Within r²SCAN, MoDyC2 (Pnma) is found to have a unscreened plasma energy of free electrons of 3.26 eV, a least unscreened plasma energy over polarisations of 2.74 eV, a lowest plasmon of 17.05 eV, a sunlight absorbed by an opaque piece of 49 %, a daylight through a 10 nm film of 26 % and a width of hyperbolic range of 0.00 eV.
Mo3TaS4Se4 (P3m1) was studied in r2SCAN+D3(BJ), where its density of states within about 0.4 eV of the Fermi level equals 0.190 states/eV per atom, its shear modulus (Hill average) equals 35.44 GPa, its Young's modulus (Hill average) equals 87.57 GPa, its elastic constant C11 equals 199.6 GPa, its elastic constant C12 equals 58.37 GPa and its elastic constant C13 equals 9.52 GPa.
Within r²SCAN, Pd4Ag3Zn (I4/mmm) is found to have a reflectance (450 nm) of 55 %, a reflectance (550 nm) of 60 %, a reflectance (633 nm) of 61 % and a reflectance (650 nm) of 61 %.
ZnTiF6·6H2O (R-3) was studied in r2SCAN+rVV10, where its electrons per atom (filled shells, H 1s) equals 0.3, its band centre from the valence band top (filled shells, H 1s) equals -6.68 eV, its electrons per atom (filled shells, F 2p) equals 5.6 and its band centre from the valence band top (filled shells, F 2p) equals -3.13 eV.
In experiments on Cd2SrGe2 (I4/mmm), a = 4.56, c = 11.63 Å (ThCr2Si2 type, X-ray diffraction). Cd2SrGe2 (I4/mmm) was studied in r²SCAN, where its lattice constant a equals 4.541 Å and its lattice constant c equals 11.60 Å.
Within HSE12s, PtPd (C2/m) is found to have a computed band gap of 0.00 eV.
Within PBEsol, Ir2HfSc (P4/mmm) (remark: without LO-TO splitting) is found to have a top optical phonon of 274 cm-1.
Within r²SCAN, Ti4MoAl (P4/mmm) is found to have a volume of 16.4 Å³/atom.
Within r2SCAN + spin-orbit coupling, electrons in Bi2Sr2Ba2S (I4/mmm) (remark: The undoped crystal's own electrons and holes change the coefficient by 10 μV/K or more up to 10¹⁸ per cm³ at 600 K and up to 10¹⁹ at 900 K, and the second set's often at heavier doping and lower temperature too. Those values hang on the gap, and on giving electrons and holes the same relaxation time. r2SCAN usually makes a gap too narrow) is found to have a Seebeck coefficient at 600 K (doping 1e+18 per cm³) of -393 μV/K, a Seebeck coefficient at 600 K (doping 1e+19 per cm³) of -251 μV/K and a Seebeck coefficient at 600 K (doping 1e+20 per cm³) of -103 μV/K.
Within HSE06, BiAgS2 (P-4m2) is found to have a computed smallest direct gap of 0.775 eV.
Within r²SCAN, Bi2OTe2 (Cmc2_1) (remark: without LO-TO splitting) is found to have a top optical phonon of 489 cm-1.
As measured, Al2O3 (phase not stated) has a defect level above the valence band of 0.7 eV (for Mg, acceptor, Al site, hole emission energy, thermal annealing kinetics). As measured, Al2O3 (sapphire, R-3c) has a defect level above the valence band of 0.7 eV (single crystal, for Mg, 220 to 300 K, acceptor, thermal energy to free trapped hole, compensated crystals after UV excitation, thermal recombination kinetics). A magnesium substitutional on aluminum in theta-Al2O3 (C2/m) (site multiplicity 4, Wyckoff letter i, coordinates 0.34, 0, 0.18) was studied in r2SCAN with HSE06 band edges (remark: further charges may be stable), where its transition level above valence band (0/-1) equals 1.45 eV and its transition level below conduction band (0/-1) equals 5.11 eV.
Within r²SCAN, Sc2SiAs (Cmcm) is found to have a unscreened plasma energy of free electrons of 2.83 eV, a least unscreened plasma energy over polarisations of 2.31 eV, a lowest plasmon of 16.94 eV, a sunlight absorbed by an opaque piece of 55 %, a daylight through a 10 nm film of 28 % and a width of hyperbolic range of 0.00 eV.
Cu2MgSiSSe3 (Cm) was studied in PBEsol (remark: doubtful), where its mean electronic relative permittivity equals 8.173 and its long-wavelength refractive index (mean over directions) equals 2.859.
Ca2Ba3Ge2N6 (C2/c) was studied in r²SCAN, where its mean electron mass equals 0.40 m_e.
La2Sb (I4/mmm) (+2.4% biaxial strain parallel to (001)) was studied in r²SCAN, where its density of states within about 0.2 eV of the Fermi level equals 1.306 states/eV per atom, its energy relative to the unstrained cell equals 11.42 meV/atom and its mean in-plane stress, positive in tension equals 2.165 GPa.
A neutral O vacancy in LaPrAl2O6 (I-42m) was studied in r²SCAN (remark: 4f moments left out), where its energy of a vacancy of the most electronegative element equals 6.75 eV and its change of the net moment by a vacancy equals 0.00 μB.
Ir2LaAs2 (P4/nmm) was studied in r²SCAN, where its field gradient's asymmetry (La) equals 0.00.
Zn5AuLa6 (Immm) was studied in r²SCAN, where its bulk modulus equals 53 GPa.
A nitrogen substitutional on oxygen in ZrRhNaO4 (Imma) (8h position, fractional coordinates 0, 0.05, 0.25) was studied in r2SCAN with HSE06 band edges, where its unpaired electrons (charge +1) equals 0.00, its unpaired electrons (charge 0) equals 1 and its unpaired electrons (charge -1) equals 0.00.
L12 Pt3Cr was studied in r²SCAN, where its field gradient Vzz (Cr) equals 0.06 ×10²¹ V/m², its field gradient's asymmetry (Cr) equals 0.00, its quadrupole coupling size (Cr) equals 0.208 MHz and its highest NQR line (Cr) equals 0.104 MHz.
Within r2SCAN+rVV10, Mo (110)/SnSe (010) (Cmcm) (remark: this method failed a lab check: work of separation) is found to have a work of separation of 2.39 J/m².
Hf2FePtSb2 (I-42d) (-2.4% biaxial strain in the (001) plane) was studied in HSE06, where its computed band gap equals 1.73 eV.
Within r²SCAN, Al2CaGe2 (P-3m1) is found to have a states at the Fermi level per eV per atom of its element (Ca 3d) of 0.046, a states at the Fermi level per eV per atom of its element (Al 3p) of 0.022, a states at the Fermi level per eV per atom of its element (Ge 4s) of 0.007 and a states at the Fermi level per eV per atom of its element (Ge 4p) of 0.054.